| Formula | Space group | Case | Theory | Remark | Result |
|---|---|---|---|---|---|
| VO2F | Pnma, orthorhombic | - | r2SCAN+rVV10 | - | isochoric heat capacity CV at T = 50 K 12.0 J/(mol K); isochoric heat capacity CV at T = 100 K 32.4 J/(mol K); isochoric heat capacity CV at T = 200 K 58.0 J/(mol K); isochoric heat capacity CV at T = 298 K 72.4 J/(mol K); isochoric heat capacity CV at T = 600 K 90.0 J/(mol K); isochoric heat capacity CV at T = 1000 K 95.6 J/(mol K) |
| PrNi2Sb2 | I4/mmm, tetragonal | - | r2SCAN | 4f levels left out | energy above the ground-state hull 40 meV/atom; total DOS at the Fermi energy 0.36 per eV per atom; γ_bare 4.20 mJ/(mol K²); mass density 8.23 g/cm^3; SOC-corrected formation energy -0.643 eV atom⁻¹ |
| Mn5Si2 | P41212, tetragonal | - | r2SCAN | - | isochoric heat capacity CV at T = 50 K 25.2 J/(mol K); isochoric heat capacity CV at T = 100 K 82.6 J/(mol K); isochoric heat capacity CV at T = 200 K 138.6 J/(mol K); isochoric heat capacity CV at T = 298 K 156.1 J/(mol K); isochoric heat capacity CV at T = 600 K 170.1 J/(mol K); isochoric heat capacity CV at T = 1000 K 172.9 J/(mol K) |
| Ba3Rh2Sn2 | Pbcm, orthorhombic | - | r2SCAN | - | energy above the ground-state hull 15 meV/atom; atomisation energy per atom 3.98 eV atom⁻¹; total DOS at the Fermi energy 0.56 per eV per atom; γ_bare 9.24 mJ/(mol K²); mass density 6.75 g/cm^3; SOC-corrected formation energy -0.619 eV atom⁻¹ |
| La2YRhO6 | C2/c, monoclinic | - | PET-MAD, harmonic, at constant volume, on a structure that the potential relaxed and DFT didn't | - | lattice specific heat Cv at 298 K (harmonic phonons, ML potential) 206 J/(mol K) |
| Hf3NbIn2 | Cmmm, orthorhombic | - | r2SCAN | - | energy above the ground-state hull 0.0 meV/atom; atomisation energy per atom 5.27 eV atom⁻¹; total DOS at the Fermi energy 0.69 per eV per atom; γ_bare 9.72 mJ/(mol K²); mass density 11.36 g/cm^3; SOC-corrected formation energy -0.219 eV atom⁻¹ |
| hexagonal CoS(10-10) | - | 5.7 Å film | PBEsol+DMFT | - | Sommerfeld parameter γ 9.130 mJ/(mol K²) |
| MoCo3 | I4/mmm, tetragonal | - | PBEsol+DMFT | - | Sommerfeld parameter γ 25.844 mJ/(mol K²) |
| Hf2FeIr | Fm-3m, cubic | - | r2SCAN | - | energy above the ground-state hull 16 meV/atom; atomisation energy per atom 6.78 eV atom⁻¹; total DOS at the Fermi energy 0.36 per eV per atom; γ_bare 3.36 mJ/(mol K²); mass density 15.04 g/cm^3; SOC-corrected formation energy -0.663 eV atom⁻¹ |
| Sr5Ca2Zn | Pbam, orthorhombic | - | r2SCAN | - | energy above the ground-state hull 56 meV/atom; atomisation energy per atom 1.84 eV atom⁻¹; total DOS at the Fermi energy 0.79 per eV per atom; γ_bare 14.96 mJ/(mol K²); mass density 2.61 g/cm^3 |
| Mg2NiAg(110) | Fm-3m, cubic | 4.5 Å film | PBEsol+DMFT | - | Sommerfeld parameter γ 4.984 mJ/(mol K²) |
| AgMn2Br6 | P-31m, trigonal | - | r2SCAN+U+rVV10 | - | energy above the ground-state hull 35 meV/atom; total DOS at the Fermi energy 0.48 per eV per atom; γ_bare 10.08 mJ/(mol K²); mass density 4.93 g/cm^3 |
| P2Te | C2/m, monoclinic | - | r2SCAN+rVV10 | - | energy above the ground-state hull 95 meV/atom; atomisation energy per atom 3.10 eV atom⁻¹; total DOS at the Fermi energy 0.32 per eV per atom; γ_bare 2.25 mJ/(mol K²); mass density 4.39 g/cm^3; SOC-corrected formation energy 0.094 eV atom⁻¹ |
| SrMnRhGe2 | I-4m2, tetragonal | - | r2SCAN | - | energy above the ground-state hull 53 meV/atom; atomisation energy per atom 4.28 eV atom⁻¹; total DOS at the Fermi energy 0.41 per eV per atom; γ_bare 4.85 mJ/(mol K²); mass density 6.74 g/cm^3 |
| Nb2AuC | P63/mmc | +3% biaxial strain in the (11-20) plane, other dimensions held | PBEsol+DMFT | - | Sommerfeld parameter γ 5.976 mJ/(mol K²) |
| Sr2Ca3Ga5Si5 | P-6m2 | - | r2SCAN | - | energy above the ground-state hull 2 meV/atom; atomisation energy per atom 3.70 eV atom⁻¹; total DOS at the Fermi energy 0.40 per eV per atom; γ_bare 14.2 mJ/(mol K²); mass density 3.87 g/cm^3 |
| Mn5Ni | P-62m | - | PBEsol+DMFT | - | Sommerfeld parameter γ 29.556 mJ/(mol K²) |
| La3P2Se | P-3m1, trigonal | - | r2SCAN+rVV10 | - | energy above the ground-state hull 0.0 meV/atom; atomisation energy per atom 5.79 eV atom⁻¹; total DOS at the Fermi energy 0.26 per eV per atom; γ_bare 3.72 mJ/(mol K²); mass density 5.55 g/cm^3 |
| SrIn2Se2 | R-3m, rhombohedral | - | r2SCAN+rVV10, harmonic, at constant volume | - | Cv (r2SCAN, harmonic, T = 298 K) 122.5 J/(mol K) |
| ScMgPd2Al2 | P-3m1, trigonal | - | r2SCAN | - | energy above the ground-state hull 82 meV/atom; atomisation energy per atom 4.24 eV atom⁻¹; total DOS at the Fermi energy 0.47 per eV per atom; γ_bare 6.66 mJ/(mol K²); mass density 5.54 g/cm^3 |
| In2Se5 | I4/m, tetragonal | - | PET-OMAD-S (machine-learned potential) | - | lowest optical phonon frequency at Γ (imaginary shown as negative) 52.11 1/cm; average linear thermal expansion coefficient at 300 K 10.87 ppm/K; α⊥c(300 K) -4.290 ppm/K; linear thermal expansion coefficient parallel to the c axis at 300 K 41.19 ppm/K; mean Gruneisen parameter ⟨γ⟩ (300 K) 0.443; constant-pressure heat capacity (Cp) at 300 K 168.84 J/(mol K) |
| Sc3IrAl3Si2 | P-62m, hexagonal | - | r2SCAN | - | energy above the ground-state hull 0.0 meV/atom; atomisation energy per atom 5.30 eV atom⁻¹; total DOS at the Fermi energy 0.28 per eV per atom; γ_bare 5.85 mJ/(mol K²); mass density 5.02 g/cm^3; SOC-corrected formation energy -0.926 eV atom⁻¹ |
| Y4SiPS2 | P2/m, monoclinic | - | r2SCAN | - | energy above the ground-state hull 15 meV/atom; atomisation energy per atom 5.68 eV atom⁻¹; total DOS at the Fermi energy 0.21 per eV per atom; γ_bare 4.00 mJ/(mol K²); mass density 4.36 g/cm^3 |
| MgSnO2F2 | Pmma, orthorhombic | element: Sn | r2SCAN, harmonic, at constant volume | - | Cv (r2SCAN, harmonic, T = 298 K) 116.4 J/(mol K) |